Simulation summary

Task: estimate the r2SCAN result for ScMgPdAl (F-43m).
Answer: CIELAB lightness L* 75, a* 6, b* coordinate in CIELAB colour space 11 and C* (CIELAB color) 13

Q: What does r2SCAN give for monoclinic Cu3Te2S2 (C2/m, monoclinic)?
A: The CIELAB lightness L* is 74, the a* is -1, the b* coordinate in CIELAB colour space is 3 and the C* (CIELAB color) is 4.

Q: What does r2SCAN give for monoclinic Y6IrSe5 (C2/m, monoclinic)?
A: The CIELAB lightness L* is 57, the a* is 9, the b* coordinate in CIELAB colour space is 0.00 and the C* (CIELAB color) is 9.

Task: estimate the r2SCAN result for hexagonal Mn2Ni3Si (P6_3/mmc, hexagonal).
Answer: CIELAB lightness L* 79, a* 5, b* coordinate in CIELAB colour space -2 and C* (CIELAB color) 5